* (110) half-Heusler LiCaAs surface: r²SCAN surface energy γ 0.7 J/m2
* SnF3 (111) grown on Ba2TiO4 (010): r²SCAN+rVV10 ideal work of separation (W_sep) 1.21 J/m2, shortest nearest-neighbor distance across the interface 2.08 angstrom, dipole potential step across the interface 1.76 eV
* Ta2Se3 (10-1) grown on RbO (001): r²SCAN+rVV10 shortest nearest-neighbor distance across the interface 3.35 angstrom, dipole potential step across the interface 3.30 eV
* TlSi–ZrO2 interface: r²SCAN with HSE06 band edges (remark: a learned potential made the glass; doubtful) hole Schottky barrier 3.964 eV
* K5H4Cl [R-3m]: r²SCAN energy offset between the first and second valence bands 0.00 eV
* ScAgGe [P-6m2]: HSE06 theoretical energy gap 0.0 eV
* Ca2Pd2Bi, (100) thin film, ~8 Å thick, indexed on the ordered crystal's axes, outermost Ca replaced by Mg: rev-vdW-DF2 theoretical energy gap 0.0 eV
* AgCuFeF6 [C2/c], 300 K: r²SCAN+U cutoff frequency for 50% of the phonon heat transport 43 1/cm, cutoff frequency for 90% of the phonon heat transport 185 1/cm
* Li3MgZn6Al2 [R3m]: MACE-MPA-0 (machine-learned potential) transverse sound velocity vt of the polycrystalline aggregate 2.752 km s⁻¹, Debye characteristic temperature from elastic data 356.5 K
* CuNbWO6 [R3], ion: O, by: vacancy, directions: 3: r²SCAN+U (on a learned potential's structures, which DFT didn't relax again where its forces were small, with any size correction from that potential's own relaxations) (remark: here with no correction for the supercell's size) Em (O vacancy, 3D) 0.54 eV
* NaCa3Zr4N8 [R-3m]: r²SCAN G-modulus 112 GPa, Young modulus 273 GPa
* TaW3Mo4 [Pmmm], +0.75% equibiaxial strain in (100): r²SCAN wavenumber of the lowest-lying optical phonon at the Brillouin zone centre (negative if imaginary) 98.68 1/cm
* P2Se3 [P-3m1]: rev-vdW-DF2 wavenumber of the lowest-lying optical phonon at the Brillouin zone centre (negative if imaginary) 58.34 1/cm
* Ag4SiGeSe6 [Cm]: BLYP (remark: doubtful: it includes the strain energy of another functional's geometry) formation enthalpy -0.2 eV/atom
* HfNi2Pt [P4/mmm]: r²SCAN EFG asymmetry parameter η at the Hf site 0.00, principal component of the electric field gradient at the nickel site 2.74 ×10²¹ V/m², EFG asymmetry parameter η at the Ni site 0.98
* (110) Ag2InGaTe2Se2 surface [C2], Ag termination above Te, from the bulk band edges: r²SCAN+rVV10 valence band maximum below the vacuum level 5.3 eV
* Cs2MgC2O6 [R-3m]: r²SCAN (remark: doubtful: it relaxed to a cell whose proportions differ from the given one's by over 8%) wavenumber of the lowest-lying optical phonon at the Brillouin zone centre (negative if imaginary) 54.98 1/cm
* AgInF4 [P2_1/c]: r²SCAN total (electronic + ionic) dielectric constant 13
* La2WN3 [Immm]: r²SCAN G-modulus 82.7 GPa, Young modulus 211 GPa, Poisson's ratio (μ) 0.28, theoretical density 8.77 g/cm3, bulk modulus B 147 GPa, universal anisotropy index A^U 0.61
* NiPd3Cu4 [Immm]: r²SCAN V/N 13 A^3/atom
* Be2HgZnS4 [Cm]: r²SCAN formation enthalpy -0.8 eV/atom
* Tl2NpI2Cl4 [C2/m]: r²SCAN+rVV10 energy above hull (E_hull) 63 meV per atom, energy of cohesion 3.48 eV/atom, theoretical density 5.73 g/cm3, formation energy E_f calculated with spin–orbit coupling (SOC) -1.482 eV/atom
* Mg4W2O9 [C2/c]: r²SCAN+U (remark: the magnetic order is undecided) net spin moment 0.1 μB per atom
* Ga2TeS2 [Cc], cobalt-on-gallium substitution (Co_Ga), 4a position with (x, y, z) = (0, 0.07, 0): r²SCAN+rVV10 with HSE06 band edges E(+/0) - E_VBM 0.12 eV, E_CBM - E(+/0) 2.41 eV, E(0/-) - E_VBM 0.75 eV, E_CBM - E(0/-) 1.78 eV, E(-/2-) - E_VBM 2.32 eV, E_CBM - E(-/2-) 0.21 eV